At the r2SCAN+U level, UB$_4$O$_8$ (C2/c) shows a net moment per formula unit of 2.00 μB.
According to rev-vdW-DF2, TiTe (P-6m2) has a net moment per formula unit of 0.00 μB.
According to r²SCAN, YNi2Si (Pnma) has a total magnetization per formula unit of 0.00 μB.
At the r2SCAN+rVV10 level, Zn$_2$SiS$_4$ (I-4) shows a net magnetic moment of 0.00 μB per formula unit.
At the LDA level, Cu$_6$Ga$_4$S$_9$ (Cm) shows a net moment of 0.00 μB/formula unit.
According to r2SCAN+rVV10, BaSrHfGeO$_6$ (Pmmm) has a total magnetic moment of 0.00 μB per formula unit.
According to vdW-DF-C09, Ba3IrO6 (Fm-3m) (remark: other calculations of this phase find no net moment) has a total magnetization per formula unit of 2.59 μB.
According to HSE06, NbFeCo4 (F-43m) (remark: another spin order may be lower) has a total magnetic moment of 9.19 μB/formula unit.